First-principles data

According to DFT (PBEsol), Nb3W5 in Im-3m has a conventional cell volume (16 atoms) of 260.3 Å³.

According to HSE06 hybrid DFT, Nb3Mn2Pd in P4/mmm, no. 123 has a cell volume V of 89.52 Å³ and a number of atoms in the cell of 6.

At the HSEsol level, La11Au12ZnBi16 in P1 shows a unit cell volume of 1073 Å³ and a number of atoms in the cell of 40.

At the r2SCAN meta-GGA level, iron(II) sulfide in Pnnm, no. 58 shows a cell volume V (8 atoms) of 150.3 Å³ and a volume per atom of 18.79 Å³.

At the MACE-MPA-0 (machine-learned potential) level, Ge2ZrSnO6 in Pm, no. 6 shows a unit cell volume (10 atoms) of 147.0 Å³ and a volume per atom of 14.70 Å³.

According to r2SCAN meta-GGA, Na2ScSbSe4 in P2/m has a cell volume V (Z = 1) of 195.6 Å³ and a volume per atom of 24.45 Å³.

According to BEEF-vdW, FeCo2Al4 in I4/mmm, no. 139 has a cell volume V (Z = 2) of 184.2 Å³ and a volume per atom of 13.16 Å³.

At the PW91 level, CdPb in P-6m2, no. 187 shows a unit cell volume (Z = 1) of 56.16 Å³.